Calculated properties

Task: estimate the PBE result for cubic titanium(IV) carbide (pressure: 12 GPa).
Answer: K0 301 GPa
When TiC (cubic, Fm-3m) at ambient pressure is measured, the bulk modulus is 242 GPa (polycrystal, 293 K).

Q: What does r²SCAN give for SrCa(CO3)2 in P21/c?
A: The K0 is 74 GPa.

Q: What does PBEsol give for rocksalt zirconium(IV) carbide (pressure: 4 GPa)?
A: The K0 is 252 GPa.
Experiment gives ZrC (Fm-3m) at ambient pressure a bulk modulus of 220 GPa (single crystal, 298 K).

Q: What does PET-MAD-S 1.6 (machine-learned potential) give for RuWN in P4/nmm?
A: The K0 is 337 GPa.